Sc4Pt2Ga5 (P2/m) by r²SCAN => states at the Fermi level per eV per atom of its element (Sc 3d) 0.68, states at the Fermi level per eV per atom of its element (Pt 5d) 0.13, states at the Fermi level per eV per atom of its element (Ga 4s) 0.034, states at the Fermi level per eV per atom of its element (Ga 4p) 0.35
CdCsSb (P4/nmm, No. 129), with the lattice vectors of CsCdAs by HSE06 (remark: doubtful) => calculated band gap 0.23 eV
VNbAl4Li2N8 (P21, No. 4) by r²SCAN => shear modulus 78 GPa, Young's modulus 198 GPa
WTa12O33 (C2, No. 5), n-type carriers by r²SCAN + SOC => Seebeck coefficient at 900 K (doping 1e+18 per cm³) -623 μV/K, Seebeck coefficient at 900 K (doping 1e+19 per cm³) -425 μV/K, Seebeck coefficient at 900 K (doping 1e+20 per cm³) -232 μV/K, Seebeck coefficient at 900 K (doping 1e+21 per cm³) -82 μV/K
ZrPaBa2O6 (P4/mmm, No. 123) by HSE06 => sizes of the largest moments within atomic spheres (Pa) 0.66 μB
In7Cs2Sb (P-4m2, No. 115), (1 0 3) facet by r²SCAN+rVV10 => surface energy 0.54 J/m2
Mo2Te3Se (P-6m2, No. 187), at a temperature of 300 K by r²SCAN+rVV10 => cubic forces at classical thermal displacements percent of harmonic 14, four phonon percent of heat carrying phonons scattering 3, tunnelling percent of conductivity 0.00
Pt(001) on Sr-ended SrHfO3(101) (orthorhombic perovskite structure) by r²SCAN+rVV10 (remark: this method failed a lab check: a work of adhesion's change between two substrates) => work of separation 1.58 J/m², work of adhesion (at most twice the metal's surface energy) 1.58 J/m², contact angle 112 degrees
film of LaCuOSe (100) on In6S7 (001) by r²SCAN+rVV10 => work of separation 0.93 J/m², shortest distance across 2.50 Å, interface dipole -1.12 eV
Al2Cu3Ni (Cmmm, No. 65) by r²SCAN => volume 12.1 Å³/atom
Y3Al5O12 (110)/BaF2 (110) heterointerface by r²SCAN+rVV10 with HSE06 band edges => valence offset (film less substrate) 3.19 eV, conduction offset (film less substrate) 0.599 eV
Ga2In2Se3Te (Pm, No. 6), freestanding sheet, 3 ML by r²SCAN+D3(BJ)-ATM => cleavage energy 0.15 J/m2
GaIn2Zn (R3m, No. 160) by r²SCAN => colour CIELAB (L*) 93, colour CIELAB (a*) -1, colour CIELAB (b*) -2, colour CIELAB (C*) 2
Ir (111)/BaO (001) by r²SCAN+rVV10 (remark: this method failed a lab check: a work of adhesion's change between two substrates) => work of separation 1.09 J/m², work of adhesion (at most twice the metal's surface energy) 1.09 J/m², contact angle 129 degrees
NpFeCa2O6 (P-1, No. 2) by HSE06 => calculated least direct gap 2.25 eV
NiCu2F8 (P21/c, No. 14) by r²SCAN+U => magnetisation 0.18 T